Computed values

crystal  space group  functional  result
AgCaGa3  I-4m2  PET-OMat-S (machine-learned potential)  volume 20.6 Å^3/atom
TlSrNpBr6  P-31c  HSE06 hybrid DFT  calculated Eg 3.77 eV